- (BiₓCr₁₋ₓ)₂S₃ (x = 0.9585) [P1, no. 1], randomly mixed alloy: r2SCAN+rVV10 (remark: The cell didn't keep the structure that is given, since its atoms moved up to 1.2 Å from their sites, so its values are those of a distorted form) formation energy -0.46 eV/atom
- Sc₅As₂Se [Pnma, no. 62]: DFT-r2SCAN formation energy -1.27 eV/atom